Simulation summary

1L-MoSi$_{2}$N$_{4}$/1L-PbI$_{2}$ by HSE06 with r2SCAN's spin-orbit shift → theoretical energy gap of PbI$_{2}$ 2.54 eV, theoretical energy gap of MoSi$_{2}$N$_{4}$ 2.40 eV
La$_{3}$Pd$_{5}$Si [Imma] by r2SCAN meta-GGA → nearest-neighbour bond length d(Pd–Si) 2.48 Å, nearest-neighbour bond length d(La–Pd) 2.98 Å
YAuSe$_{2}$ [Pmn2$_{1}$] by r2SCAN and r2SCAN+rVV10 → highest polar longitudinal optical phonon frequency 239 cm^-1
BeTlAlSe$_{4}$ [I$\bar{4}$] by DFT (PBEsol) → electron effective mass 0.13 m₀
RuSe2 [Pa-3], As on Se's site by HSE06 hybrid DFT → (0/−1) CTL above the VBM 0.49 eV, (0/−1) CTL below the CBM 0.77 eV
Ca$_{2}$YAgS$_{4}$ [P2/m] by r2SCAN meta-GGA → average QTAIM atomic volume of Ag 19.3 Å^3, average QTAIM atomic volume of Ca 13.1 Å^3, average QTAIM atomic volume of Y 14.5 Å^3, average QTAIM atomic volume of S 29.5 Å^3
SrPdGa [Pnma] by r2SCAN meta-GGA → E$_{form}$ -0.7 eV atom⁻¹
Y2ZrO5 [Pnma] by r2SCAN meta-GGA → nearest-neighbour bond length d(Zr–O) 2.09 Å, nearest-neighbour bond length d(Y–O) 2.31 Å
TiPd$_{2}$Au$_{6}$ [C2/m] by r2SCAN meta-GGA → 3d-projected local density of states at the Fermi level per eV per titanium atom 1.57, 4d-projected local density of states at the Fermi level per eV per palladium atom 0.23, 5d-projected local density of states at the Fermi level per eV per gold atom 0.095
UFeB$_{4}$ [Pbam] by r2SCAN meta-GGA → shear modulus 195 GPa, E-modulus 454 GPa, Poisson's coefficient ν 0.17, density ρ 9.75 g/cm3, bulk modulus 224 GPa, universal elastic anisotropy index 0.18
sulvanite-type Cu3TaS4 [P-43m], interstitial S, in the growth that favours it most by r2SCAN with HSE06 band edges → formation energy for E$_{F}$ in the middle of the band gap 1.33 eV
κ-Hf$_{9}$W$_{4}$Fe by r2SCAN meta-GGA → magnetization M 0.0 μB per atom
LiGa$_{2}$NbO$_{6}$ [C2/c] by r2SCAN meta-GGA → hole mass m$_{h}$ at 9 degrees from [10$\bar{1}$] 1.0 m₀, hole mass m$_{h}$ at 24 degrees from [101] 1.7 m₀, m$_{h}$* along b 27 m₀
KCrAlH$_{6}$ [P$\bar{6}$m2] by r2SCAN + spin-orbit coupling → magnetocrystalline anisotropy coefficient -0.54 MJ/m³, magnetic anisotropy ΔE -0.33 meV per magnetic atom
Cs$_{3}$K$_{3}$MnBr$_{8}$ [R$\bar{3}$m] by HSE06 hybrid DFT → largest sphere-integrated Mn moment magnitude 4.61 Bohr magnetons
Rb$_{2}$AuI [R$\bar{3}$m] by r2SCAN+rVV10 → nearest-neighbour bond length d(Rb–Au) 3.47 Å, nearest-neighbour bond length d(Rb–I) 3.62 Å
Li$_{2}$PmYS$_{4}$ [P2/m] by r2SCAN meta-GGA → energy offset between the first and second valence bands 0.11 eV
La$_{2}$Zn$_{2}$Al$_{3}$ [Cmcm], substitutional Y impurity at the La site (12-fold site), with 12.5% yttrium by DFT (PBEsol) → average DOS within approximately ±0.4 eV of the Fermi level 0.588 states/eV per atom
RhPtCuGa [F$\bar{4}$3m] by r2SCAN meta-GGA → spectral reflectance R(λ) at 450 nm 50 %, spectral reflectance R(λ) at 550 nm 56 %, spectral reflectance R(λ) at 633 nm 56 %, spectral reflectance R(λ) at 650 nm 54 %
LaNiAuSn$_{2}$ [P4/nmm] by r2SCAN meta-GGA → density of electronic states at ε$_{F}$ 0.38 per eV per atom
NbPdB [Cmcm] by r2SCAN meta-GGA → average QTAIM atomic volume of Nb 12.1 Å^3, average QTAIM atomic volume of Pd 16.5 Å^3, average QTAIM atomic volume of B 8.8 Å^3
Ca2NiRhSn4 [Amm2] by r2SCAN meta-GGA → Ni 3d PDOS per atom integrated over occupied states 9.0, centre of gravity of the occupied Ni 3d states with respect to the Fermi energy -1.90 eV, Rh 4d PDOS per atom integrated over occupied states 8.6, centre of gravity of the occupied Rh 4d states with respect to the Fermi energy -2.55 eV, Sn 5s PDOS per atom integrated over occupied states 1.5, centre of gravity of the occupied Sn 5s states with respect to the Fermi energy -7.64 eV
LaGe3 [R-3m] by r2SCAN meta-GGA → width of the hyperbolic region 0.00 eV, interband ε$_{2}$ averaged over 800–2500 nm 57
Ba5Rh2Au [I4/mcm] by r2SCAN meta-GGA → mean atomic volume 34 Å³/atom